hybrid DFT (HSE06) run on Ba2NdMoO6 in C2/m, No. 12 (remark: 4f moments left out) finished: largest unsigned sphere-projected magnetic moment among molybdenum sites = 0.50 μB
DFT (r2SCAN) run on Ni2PtCu5 in I4/mmm, No. 139 finished: free-carrier plasma energy without interband screening = 4.71 eV, lowest principal unscreened plasma frequency = 4.30 eV, −ε′/ε″ (633 nm) = 0.54, solar energy absorption of an opaque layer = 32 %, visible light transmission (VLT) through a 10 nm film = 25 %, hyperbolic bandwidth = 0.00 eV
DFT (r2SCAN) run on Ga2SbP in I-42d finished: highest electromechanical coupling k² in the thickness-shear mode = 0.8 %, largest thin-film piezoelectric coefficient e_31,f = 0.23 C m⁻², maximum energy harvesting figure of merit = 0.4 GPa
r2SCAN+SOC run on Ta4Nb3Co6 in R-3m, No. 166 finished: μ_orb of Co (spins ∥ b) = 0.073 μB, orbital moment of Co with magnetisation in the [1 0.50 −0.21] direction = 0.063 μB
hybrid DFT (HSE06) run on ZrSnSSe3 in P3m1, No. 156, under 1.5 GPa finished: computed lowest direct band-gap energy E_dir = 1.617 eV
DFT-PBEsol run on LiHg2BSe4 in I-4, No. 82 finished: cell volume per atom = 22.5 Å³/atom
hybrid DFT (HSE06) run on NdMoO4Br in P-1, No. 2, substitutional fluorine on the oxygen site, 2i site at (0.19, 0.43, 0.7) (remark: 4f levels left out) finished: E(1+/0) - E_VBM = 1.93 eV, E_CBM - E(1+/0) = 1.14 eV
DFT (r2SCAN) run on AgAl2Si2As5 in C2 finished: modulus of rigidity = 41 GPa, Young modulus = 104 GPa
hybrid DFT (HSE06) run on BaZnTe2O7 in Ama2, No. 40, interstitial hydrogen atom finished: E(1+/1−) - E_VBM = 2.51 eV, E_CBM - E(1+/1−) = 1.06 eV
r2SCAN+rVV10 run on K3PaGe2Te6 in C2/m, No. 12 finished: formation energy relative to the convex hull = 20 meV/atom, atomisation energy per atom = 3.56 eV/atom, crystal density = 5.14 g cm⁻³, heat of formation with spin-orbit effects included = -0.835 eV/atom
DFT (r2SCAN) run on Sc2MgP2 in P4/mbm, No. 127 finished: optical absorption per unit volume of a small spherical particle in water between 400 and 700 nm = 15 μm²/μm³, optical absorption per unit volume of a small spherical particle in water between 700 and 1350 nm = 3.5 μm²/μm³
hybrid DFT (HSE06) run on KAgB2Br8 in R-3, No. 148 finished: computed energy band gap = 4.71 eV